NaLiSb2O6 [R3] was studied in r2SCAN meta-GGA, where its total magnetic moment equals 0.00 μB/formula unit. Within r2SCAN meta-GGA, Ba5SrMn6O18 [P-6m2] is found to have a magnetic moment of 0.00 μB per formula unit. Fe5NiC2 [C2] was studied in DFT (PBE) (remark: another spin order may be lower), where its total magnetic moment equals 9.63 μB/formula unit. Within MGGAC, CaBe2Ge2-type ThCo2P2 (remark: other calculations of this phase find no net moment) is found to have a magnetic moment per formula unit of 0.68 μB. Co3AgCu3 [I4mm] was studied in r2SCAN meta-GGA (remark: another spin order may be lower), where its total spin moment equals 5.38 μB per formula unit. Within r2SCAN meta-GGA, Ti2SnN [R-3m] is found to have a magnetic moment of 0.00 μB/formula unit. Within HSE06+D3, B2S3 (boron sulfide) [Cmc21] is found to have a magnetic moment of 0.00 μB/formula unit. Within DFT (PBE), FeCoP [Amm2] (remark: another spin order may be lower) is found to have a net magnetic moment of 2.09 μB per formula unit. Within BEEF-vdW, Fe8Ga2AlZn [P-1] (remark: another spin order may be lower) is found to have a total spin moment of 18.27 μB per formula unit. Within r2SCAN+rVV10, Rb3Pa3HfSe8 [R-3m] is found to have a total magnetic moment per formula unit of 0.00 μB. K2HfTeO6 [Fm-3m] was studied in r2SCAN+rVV10, where its magnetic moment equals 0.00 μB/formula unit. Y5BeS4 [I4/m] was studied in r2SCAN meta-GGA, where its magnetic moment per formula unit equals 0.00 μB.